| crystal | symmetry | functional | reflectance at 450 nm [%] | reflectance at 550 nm [%] | reflectance at 633 nm [%] | reflectance at 650 nm [%] |
|---|---|---|---|---|---|---|
| Y4NiAl | F-43m, No. 216 | r2SCAN | 56 | 55 | 52 | 52 |
| Ta5Nb6Pt | Immm, No. 71 | r2SCAN | 54 | 60 | 63 | 63 |
| Nb2CrB2 | P4/mbm, No. 127 | r2SCAN | 51 | 55 | 55 | 55 |
| TiNb3V8 | P3m1, No. 156 | r2SCAN | 60 | 65 | 64 | 64 |
| Sr2Pd3Sn4Ge | P-4m2, No. 115 | r2SCAN | 44 | 55 | 63 | 64 |
| Li5ScSn6 | P2/m, No. 10 | r2SCAN | 65 | 68 | 69 | 70 |
| Ca2Pd3As2 | C2/m, No. 12 | r2SCAN | 39 | 42 | 48 | 49 |
| La3In | P63/mmc | r2SCAN | 58 | 63 | 65 | 65 |
| Zr6Ru7Ga16 | Fm-3m, No. 225 | r2SCAN | 41 | 56 | 58 | 58 |
| Pb2SbBr | R-3m, No. 166 | r²SCAN+rVV10 | 57 | 54 | 51 | 51 |
| Ba2SrAl2Ge2 | Immm, No. 71 | r2SCAN | 44 | 42 | 44 | 44 |
| UOs3 | Pm-3m, No. 221 | r2SCAN | 62 | 59 | 59 | 59 |
| TiRh2 | Pnma | r2SCAN | 58 | 55 | 57 | 57 |
| CaAcZn2 | Fm-3m | r2SCAN | 73 | 62 | 58 | 57 |
| Mg23Ga6 | Fm-3m | r2SCAN | 79 | 78 | 78 | 77 |
| Y2Cu2Ga3 | C2/m, No. 12 | r2SCAN | 48 | 52 | 55 | 56 |
| HfCuSiAs | P4/nmm, No. 129 | r2SCAN | 44 | 49 | 44 | 44 |
| Sr3MgCu3 | Cmcm | r2SCAN | 58 | 72 | 72 | 72 |
| CsTl2(CO3)2 | P-1, No. 2 | r2SCAN | 9 | 9 | 9 | 9 |
| BiZrSi2O8 | I-4m2, No. 119 | r2SCAN | 9 | 14 | 11 | 12 |
| La2CdIn5 | I4/mmm, No. 139 | r2SCAN | 68 | 73 | 75 | 75 |
| Ca2Ir12P7 | P-3, No. 147 | r2SCAN | 48 | 47 | 47 | 47 |
| Ba2GaSn3 | Cm, No. 8 | r2SCAN | 47 | 45 | 43 | 44 |
| Co2NiAl | I-4m2, No. 119 | r2SCAN | 55 | 55 | 55 | 55 |
| SrAuBi | P63/mmc, No. 194 | r²SCAN+rVV10 | 56 | 55 | 55 | 55 |
| AgZn4Ga3 | C2/m, No. 12 | r2SCAN | 80 | 79 | 81 | 81 |
| Hf2PdGa2 | P4/mbm | r2SCAN | 48 | 48 | 48 | 48 |
| CeZnGe | P63/mmc, No. 194 | r2SCAN | 47 | 47 | 51 | 51 |
| NiRhSn4 | P4/mmm, No. 123 | r2SCAN | 53 | 59 | 55 | 55 |
| Ag5GaAl6 | C2/m, No. 12 | r2SCAN | 73 | 73 | 78 | 78 |
| Mg5Ga6 | Cmmm, No. 65 | r2SCAN | 66 | 61 | 64 | 63 |
| Mn6ZnGe6 | P6/mmm, No. 191 | r2SCAN | 53 | 55 | 56 | 56 |